Simulation summary

Q: What does r2SCAN give for orthorhombic Y₃SbO₇ (Cmcm)?
A: The mean vibrational wavenumber of the Y sublattice is 181 cm-1, the mean vibrational wavenumber of the Sb sublattice is 251 cm-1 and the mean vibrational wavenumber of the O sublattice is 429 cm-1.

Q: What does r2SCAN give for orthorhombic YAlS₃ (Pnma)?
A: The mean vibrational wavenumber of the Y sublattice is 138 cm-1, the mean vibrational wavenumber of the Al sublattice is 257 cm-1 and the mean vibrational wavenumber of the S sublattice is 247 cm-1.